Y3Rh9Si2Bi3 (space group P-62m) | DFT (r2SCAN) | D(EF) 0.41 per eV per atom
Ba2Pd3Zn5 (space group Ibam) | DFT (r2SCAN) | D(EF) 0.38 per eV per atom
Sr3IrAg (space group C2/m) | DFT (r2SCAN) | D(EF) 0.54 per eV per atom
Y2ScP2 (space group P4/mbm) | DFT (r2SCAN) | D(EF) 0.77 per eV per atom
TbNi5Ge3 (space group Pnma) | DFT (r2SCAN) | D(EF) 0.46 per eV per atom
AgSn2Se4 (space group Fd-3m) | r2SCAN+rVV10 | D(EF) 0.44 per eV per atom
Pd8Ga2Ge (space group Immm) | DFT (r2SCAN) | D(EF) 0.37 per eV per atom
Sr2AuGa4Ge3 (space group P-4m2) | DFT (r2SCAN) | D(EF) 0.31 per eV per atom